Calculated properties

r²SCAN run on La3YCo (#12) finished: reflectivity at 450 nm = 56 %, reflectivity at 550 nm = 58 %, reflectivity at 633 nm = 57 %, reflectivity at 650 nm = 57 %
r²SCAN run on Hf2Au6In (#12) finished: reflectivity at 450 nm = 50 %, reflectivity at 550 nm = 52 %, reflectivity at 633 nm = 55 %, reflectivity at 650 nm = 56 %
r²SCAN run on ScRh3C (#221) finished: reflectivity at 450 nm = 51 %, reflectivity at 550 nm = 58 %, reflectivity at 633 nm = 54 %, reflectivity at 650 nm = 53 %
r²SCAN run on Sr3Ni4In4 (I-43m) finished: reflectivity at 450 nm = 46 %, reflectivity at 550 nm = 54 %, reflectivity at 633 nm = 54 %, reflectivity at 650 nm = 54 %